- MgCo$_2$SbO$_6$ in R3, No. 146: r2SCAN+U bulk modulus divided by modulus of rigidity 2.08, v$_l$ 7.08 km s⁻¹, shear sound velocity 3.83 km s⁻¹, mean sound speed 4.28 km s⁻¹, Debye temperature T$_D$ 585 K, minimum lattice thermal conductivity κ$_{min}$ 1.7 W/m·K
- WO3N2H4 in P3221: r2SCAN+U+rVV10 bulk modulus divided by modulus of rigidity 1.68, v$_l$ 3.70 km s⁻¹, shear sound velocity 2.13 km s⁻¹, mean sound speed 2.37 km s⁻¹, Debye temperature T$_D$ 342 K, minimum lattice thermal conductivity κ$_{min}$ 1.0 W/m·K
- AuSiAs in C2, No. 5: r²SCAN bulk modulus divided by modulus of rigidity 1.99, v$_l$ 4.24 km s⁻¹, shear sound velocity 2.33 km s⁻¹, mean sound speed 2.59 km s⁻¹, Debye temperature T$_D$ 281 K, minimum lattice thermal conductivity κ$_{min}$ 0.66 W/m·K
- CaMg$_{30}$CoO$_{32}$ in P4/mmm, No. 123: r2SCAN+U bulk modulus divided by modulus of rigidity 1.28, v$_l$ 9.56 km s⁻¹, shear sound velocity 5.91 km s⁻¹, mean sound speed 6.52 km s⁻¹, Debye temperature T$_D$ 918 K, minimum lattice thermal conductivity κ$_{min}$ 2.7 W/m·K
- Ba$_2$GaGe in P2$_1$/m, No. 11: r²SCAN (remark: metallic, and in good metals electrons carry most of the heat) bulk modulus divided by modulus of rigidity 1.53, v$_l$ 3.26 km s⁻¹, shear sound velocity 1.93 km s⁻¹, mean sound speed 2.14 km s⁻¹, Debye temperature T$_D$ 196 K, minimum lattice thermal conductivity κ$_{min}$ 0.37 W/m·K
- Bi$_2$Cu$_2$O$_2$TeS in P4mm, No. 99: r²SCAN bulk modulus divided by modulus of rigidity 2.50, v$_l$ 3.79 km s⁻¹, shear sound velocity 1.94 km s⁻¹, mean sound speed 2.17 km s⁻¹, Debye temperature T$_D$ 247 K, minimum lattice thermal conductivity κ$_{min}$ 0.62 W/m·K
- CuRh(SO$_4$)$_2$ in C2/m, No. 12: r²SCAN bulk modulus divided by modulus of rigidity 2.46, v$_l$ 4.80 km s⁻¹, shear sound velocity 2.47 km s⁻¹, mean sound speed 2.76 km s⁻¹, Debye temperature T$_D$ 364 K, minimum lattice thermal conductivity κ$_{min}$ 1.1 W/m·K
- MoMnAs in F-43m, No. 216: r²SCAN bulk modulus divided by modulus of rigidity 2.35, v$_l$ 6.36 km s⁻¹, shear sound velocity 3.32 km s⁻¹, mean sound speed 3.71 km s⁻¹, Debye temperature T$_D$ 451 K, minimum lattice thermal conductivity κ$_{min}$ 1.2 W/m·K
- YScCu$_3$ in Cmcm, No. 63: r²SCAN (remark: metallic, and in good metals electrons carry most of the heat) bulk modulus divided by modulus of rigidity 4.12, v$_l$ 4.41 km s⁻¹, shear sound velocity 1.89 km s⁻¹, mean sound speed 2.13 km s⁻¹, Debye temperature T$_D$ 243 K, minimum lattice thermal conductivity κ$_{min}$ 0.66 W/m·K
- ZrIrPd2 in P4/mmm: r²SCAN (remark: metallic, and in good metals electrons carry most of the heat) bulk modulus divided by modulus of rigidity 2.13, v$_l$ 5.19 km s⁻¹, shear sound velocity 2.79 km s⁻¹, mean sound speed 3.11 km s⁻¹, Debye temperature T$_D$ 369 K, minimum lattice thermal conductivity κ$_{min}$ 0.95 W/m·K
- Ni$_4$Pt$_5$Zn in P4/mmm, No. 123: r²SCAN (remark: metallic, and in good metals electrons carry most of the heat) bulk modulus divided by modulus of rigidity 2.42, v$_l$ 4.65 km s⁻¹, shear sound velocity 2.40 km s⁻¹, mean sound speed 2.69 km s⁻¹, Debye temperature T$_D$ 338 K, minimum lattice thermal conductivity κ$_{min}$ 0.94 W/m·K
- Zn$_3$FeCr$_8$S$_{16}$ in R3m, No. 160: r²SCAN bulk modulus divided by modulus of rigidity 2.09, v$_l$ 6.27 km s⁻¹, shear sound velocity 3.39 km s⁻¹, mean sound speed 3.78 km s⁻¹, Debye temperature T$_D$ 431 K, minimum lattice thermal conductivity κ$_{min}$ 1.1 W/m·K
- AlSiAs$_3$ in Pnma, No. 62: r²SCAN bulk modulus divided by modulus of rigidity 1.38, v$_l$ 5.65 km s⁻¹, shear sound velocity 3.43 km s⁻¹, mean sound speed 3.79 km s⁻¹, Debye temperature T$_D$ 413 K, minimum lattice thermal conductivity κ$_{min}$ 0.93 W/m·K
- MgNiPtO$_4$ in Imma, No. 74: r2SCAN+U bulk modulus divided by modulus of rigidity 2.95, v$_l$ 5.77 km s⁻¹, shear sound velocity 2.79 km s⁻¹, mean sound speed 3.14 km s⁻¹, Debye temperature T$_D$ 419 K, minimum lattice thermal conductivity κ$_{min}$ 1.3 W/m·K
- ordered Hf$_{0.5}$Zr$_{0.5}$NbSi in I4mm, No. 107: r²SCAN (remark: metallic, and in good metals electrons carry most of the heat) bulk modulus divided by modulus of rigidity 2.39, v$_l$ 5.60 km s⁻¹, shear sound velocity 2.90 km s⁻¹, mean sound speed 3.25 km s⁻¹, Debye temperature T$_D$ 370 K, minimum lattice thermal conductivity κ$_{min}$ 0.93 W/m·K
- CaLaRh$_2$In$_4$ in Amm2, No. 38: r²SCAN (remark: metallic, and in good metals electrons carry most of the heat) bulk modulus divided by modulus of rigidity 2.66, v$_l$ 3.89 km s⁻¹, shear sound velocity 1.95 km s⁻¹, mean sound speed 2.18 km s⁻¹, Debye temperature T$_D$ 230 K, minimum lattice thermal conductivity κ$_{min}$ 0.54 W/m·K